DFT results

Q: What does DFT (PBEsol) give for the rubidium yttrium sulfide RbYS2 in R-3m?
A: The conventional cell volume (hexagonal axes, 12 atoms) is 317.2 Å³.

Q: What does r²SCANh give for GeMg23N16 in P1?
A: The conventional cell volume (Z = 1) is 489.2 Å³.

Task: estimate the SevenNet-0 (machine-learned potential) result for the potassium rhodium chloride KRhCl6 in R-3 (remark: doubtful: it relaxed to a cell whose proportions differ from the given one's by over 8%).
Answer: conventional cell volume (hexagonal axes, Z = 3) 692.8 Å³

Task: estimate the PET-OMAD-S (machine-learned potential) result for the vanadium ruthenium arsenide VRuAs in F-43m.
Answer: unit cell volume (12 atoms) 187.3 Å³

Task: estimate the DFT (PBEsol) result for In4P2AsSb in Pm.
Answer: conventional cell volume 226.5 Å³, number of formula units Z 1 and volume per atom 28.32 Å³

Task: estimate the r2SCAN meta-GGA result for the scandium gallium oxide ScGaO3 in R-3c.
Answer: cell volume (hexagonal axes) 310.5 Å³ and number of formula units Z 6

Q: What does mBEEF give for the palladium nickel indium antimonide PdNi2InSb in P3m1?
A: The conventional cell volume is 80.60 Å³ and the number of atoms in the cell is 5.

Q: What does r2SCAN meta-GGA give for In2PbICl5 in P1?
A: The conventional cell volume (Z = 1) is 282.4 Å³ and the volume per atom is 31.38 Å³.

Q: What does DFT (PBEsol) give for ScZrPd4 in F-43m?
A: The volume of the conventional unit cell is 404.2 Å³ and the number of formula units Z is 4.

Q: What does HISS give for HfRuGe in Pnma?
A: The cell volume (12 atoms) is 195.1 Å³.

Task: estimate the PET-OMAD-S (machine-learned potential) result for ScIn2Al3N6 in P31m.
Answer: unit-cell volume 152.3 Å³ and number of atoms in the cell 12

Task: estimate the r2SCAN meta-GGA result for Pt7AlSn2 intermetallic in I4/mmm.
Answer: cell volume V (20 atoms) 350.0 Å³